{"compound": "R-3m PdCoO2(01-12) on P21/m HfSe3(001)", "method": "r2SCAN+rVV10 with HSE06 band edges", "remark": "this method failed a lab check: a barrier's change between two metals on one substrate", "electron Schottky barrier [eV]": 0.51, "hole Schottky barrier [eV]": 0.32}
{"compound": "Fm-3m Au(111) on F-43m ZnS(111)A", "method": "r2SCAN+rVV10 with HSE06 band edges", "remark": "this method failed a lab check: a barrier's change between two metals on one substrate", "electron Schottky barrier [eV]": 1.95, "hole Schottky barrier [eV]": 1.45, "experiment": "Au on ZnS: Schottky barrier for electrons 2 eV (vacuum-cleaved, photoresponse)"}
{"compound": "Pm-3m ScAl3(100) on F-43m AlSb(100)", "method": "r2SCAN+rVV10 with HSE06 band edges", "remark": "this method failed a lab check: a barrier's change between two metals on one substrate", "electron Schottky barrier [eV]": 1.03, "hole Schottky barrier [eV]": 0.52}
{"compound": "Ni (111) on V2O5 (001)", "method": "r2SCAN+rVV10 with HSE06 band edges", "electron Schottky barrier [eV]": 0.52}
{"compound": "Ru (10-11)/ML MoSSe (S side down)", "method": "r2SCAN+rVV10 with HSE06 band edges", "remark": "this method failed a lab check: a barrier's change between two contacts, against spectra", "electron Schottky barrier [eV]": 0.756, "hole Schottky barrier [eV]": 1.191}
{"compound": "substitutional La on the Ti site at the Ti3SiC2(0001)/4H-SiC(0001) interface", "system": "3.05×10¹⁴ per cm²", "method": "DFT-r2SCAN", "remark": "the cell has a built-in field; a lone dopant may differ; an idealized interface; this method failed its lab check on Si and Ge", "electron injection barrier at the contact [eV]": 1.55, "hole barrier height [eV]": 1.05}
{"compound": "Sn (100) on CaO (001)", "method": "r2SCAN+rVV10 with HSE06 band edges", "electron Schottky barrier [eV]": 2.53}
{"compound": "rhombohedral MoB2 (10-14) on an orthorhombic LaRhO3 (001) substrate", "method": "r2SCAN+rVV10 with HSE06 band edges", "remark": "this method failed a lab check: a barrier's change between two metals on one substrate", "electron Schottky barrier [eV]": 0.850, "hole Schottky barrier [eV]": 1.30}